Computed values

1. monoclinic ZrNF in P2₁/c: HSE06 computed least direct gap 3.75 eV, density 5.45 g/cm³, energy above competing phases -95 meV/atom
2. InGaN2 in I-42d, interstitial N, in equilibrium with the phases into which the crystal would decompose: r2SCAN with HSE06 band edges (remark: further charges may be stable) formation energy with Fermi level at valence band top (charge +2) 1.89 eV, formation energy with Fermi level at valence band top (charge +1) 2.46 eV
3. α-NdB₃O₆, temperature: 300 K: r2SCAN lattice thermal conductivity (a) 7.3 W/(m K), lattice thermal conductivity (b) 3.5 W/(m K), lattice thermal conductivity (c) 4.2 W/(m K)
4. tetragonal Ag₂RuF₆ in P4₂/mnm: r2SCAN effective density of valence states at 300 K 3.5e+20 per cm³, distance to the next valence band of its spin 0.10 eV, distance to the valence top of the other spin 0.48 eV
5. trigonal LaInTeO₆ in P3̄1c: r2SCAN distance to the next valence band 0.00 eV
6. CdIn4P4Se in R3m: r2SCAN+rVV10 shifted to the HSE06 gap computed onset above band gap 0.10 eV, onset of direct absorption at 10 per μm 2.62 eV, direct absorption at 589 nm 5.2 per μm, efficiency of an ideal solar cell 0.5 μm thick by direct absorption 29.7 %
7. Ni5IrTe12 in C2/m: r2SCAN+rVV10 mean Bader basin volume (Ni) 12.3 Å³, mean Bader basin volume (Ir) 20.2 Å³, mean Bader basin volume (Te) 28.9 Å³
8. FeScIn2O6 in R3: r2SCAN+U net magnetic moment 0.00 μB per atom
9. tetragonal Sr₄InO₅ in I4: r2SCAN interband ε2 (0.5 eV) 0.00, interband ε2 (0.75 eV) 0.00, interband ε2 (1 eV) 0.00, interband ε2 (1.25 eV) 0.00, interband ε2 (1.5 eV) 0.00, interband ε2 (2 eV) 0.00
10. B20 ReSi: r2SCAN formation energy -0.29 eV per atom [experimental value: formation enthalpy -52.9 kJ/mol (298 K)]
11. orthorhombic NiAg₂Zn₃ in Cmmm: r2SCAN volume 14.2 Å³ per atom
12. SrZnAl in Cmce: r2SCAN nearest neighbours (Zn–Al) 2.64 Å, nearest neighbours (Zn–Zn) 2.64 Å, nearest neighbours (Sr–Zn) 3.40 Å